DFT results

crystal & space group & case & theory & remark & result \\
\hline
InSbSeTe₂ & #160 & 2D slab, 2 ML & PET-MAD-S 1.6+D3(BJ) (machine-learned potential) & - & cleavage energy 0.4 J/m2 \\
Na₅Ir₂(HF₂)F₁₀ & #2 & without spin polarization & r²SCAN & - & volume 13 Å³/atom \\
GeCl₂ & #164 & - & r2SCAN+D4 & - & magnetic moment 0.0 μB/atom \\
GaAlN₂ & #123 & -0.75% axial strain in the [110] direction & GGA-PBEsol & - & lattice constant a 2.921 Å; lattice constant c 4.155 Å; density 5.842 g/cm³; mean distance to the nearest neighbour 2.055 Å; shortest distance from Ga to its first shell of neighbours 2.055 Å; longest distance from Ga to its first shell of neighbours 2.077 Å \\
K₂MnAuAs & #129 & - & r2SCAN+rVV10 & - & density 5.14 g/cm³; cohesive energy 2.87 eV/atom; states at Fermi level 0.129 per eV per atom \\
marcasite-type OsP₂ & - & - & r²SCAN & without LO-TO splitting & highest zone-center phonon 538 cm-1 \\
PbHg₂SeS₂ & #5 & - & HSE06+D3 & - & computed band gap 1.7 eV \\
KCuSi₂ & #40 & - & r²SCAN & - & density 2.58 g/cm³; energy above competing phases 69 meV/atom; cohesive energy 3.55 eV/atom \\
NaCuAs & #194 & wavelength: 1550, thickness: 10 & PBE, from the optical spectrum & - & plasma energy of the free electrons 4.76 eV \\
PbSn₂Cl₆ & #19 & - & r2SCAN+rVV10 & - & volume 26 Å³/atom \\
NiSeS & Pmn21 & - & r²SCAN & - & largest atomic moment 1.23 μB; magnetisation 0.00 T; lead of parallel spins over the best other order -140.7 meV per magnetic atom \\
Zr₃O & #182 & - & r²SCAN & - & formation energy -1.5 eV/atom \\